Computed values

C2 F5 La1 N4 Sr3 [Cm] was studied in DFT-r2SCAN, where its max. thickness-shear k² equals 9.2 %, its largest effective transverse piezoelectric coefficient of a clamped film equals 0.62 C/m² and its maximum energy harvesting figure of merit equals 3.5 GPa. Within DFT-r2SCAN, TiAl on O-terminated diamond (111) is found to have a specific interfacial energy of -6.20 J/m2. Within DFT-HSE06, the Hf vacancy (V_Hf) in Hf2 Mg1 O5 [Cmcm] is found to have a (+2/+1) charge transition level above the VBM of 1.08 eV, a (+2/+1) charge transition level below the CBM of 5.37 eV, a (+1/0) charge transition level above the VBM of 1.36 eV, a donor ionization energy (+1/0) of 5.10 eV, an acceptor ionization energy (0/−1) of 1.65 eV and a (0/−1) charge transition level below the CBM of 4.80 eV. A dilute solid solution of manganese in Mo1 Ru3 [P-6m2] was studied in DFT-r2SCAN (remark: it replaces Mo), where its dissolution energy at saturation equals 0.03 eV, its volume change ΔV equals -2.6 Å³ per solute atom and its magnetic moment of the solute atom equals 3.1 Bohr magnetons. Within r2SCAN+rVV10 with HSE06 band edges, Te-site F (F_Te) in Se3 Te1 Zn4 [R3m] (in the growth that favours it most) is found to have a defect formation energy at mid-gap of 0.96 eV. Ga2 Ni1 Sc4 Zn1 [R-3m] was studied in DFT-r2SCAN, where its real part ε_1 of the complex permittivity for 633 nm light equals 5.7 and its imaginary dielectric function ε_2(633 nm) equals 18. Within DFT-r2SCAN, Al1 S4 Y5 [I4/m] is found to have an average volume of yttrium atoms by Bader partitioning of 16.1 Å³, an average volume of aluminum atoms by Bader partitioning of 32.9 Å³ and an average volume of sulfur atoms by Bader partitioning of 27.8 Å³. Within DFT-HSE06, Ge2 Ni1 Pd1 [Pmn21] is found to have a N(E) within ~0.4 eV of E_F of 0.232 states/eV per atom.